Fm-3m PbS(110) on Pmc21 AlInN2(100) [wurtzite (11-20)]; r2SCAN+rVV10; W_sep: 1.10 J m⁻²; shortest film–substrate distance: 2.26 angstrom; dipole-induced potential shift at the interface: -0.92 eV
Fm-3m Li2Se(110) on Pnma CaSnO3(010); r2SCAN+rVV10; W_sep: 1.18 J m⁻²; shortest film–substrate distance: 1.86 angstrom; dipole-induced potential shift at the interface: 0.52 eV
rhombohedral MoS2(0001)/cubic LaAlO3(110) interface; r2SCAN+rVV10; W_sep: 0.423 J m⁻²; shortest film–substrate distance: 2.84 angstrom; dipole-induced potential shift at the interface: 0.157 eV
Pd(001)/tungsten carbide-structured MoC(10−10) interface; r2SCAN+rVV10; W_sep: 4.49 J m⁻²; effective work of adhesion min(W_sep, 2γ_metal): 4.20 J m⁻²; wetting angle θ: 0 °; interlayer distance at the interface: 1.75 angstrom
AlB2-type YSi2(10-10)/HfW2(100) interface; r2SCAN+rVV10; W_sep: 4.51 J m⁻²; shortest film–substrate distance: 2.40 angstrom; contact potential difference Φ(YSi2) − Φ(HfW2): 0.38 eV
KCuO2(010)/cubic GeTe(100) interface; r2SCAN+rVV10; W_sep: 0.201 J m⁻²; shortest film–substrate distance: 3.47 angstrom; dipole-induced potential shift at the interface: -1.03 eV
SnSe(100) (Pnma)/CaIr2P2(10-10) interface; r2SCAN+rVV10; W_sep: 1.14 J m⁻²; shortest film–substrate distance: 2.58 angstrom; dipole-induced potential shift at the interface: 0.42 eV
Os(0001)/TaN-terminated ε-Fe2N-structured Ta2N(10−11) interface; r2SCAN+rVV10; W_sep: 3.59 J m⁻²; effective work of adhesion min(W_sep, 2γ_metal): 3.59 J m⁻²; wetting angle θ: 91 °; interlayer distance at the interface: 2.09 angstrom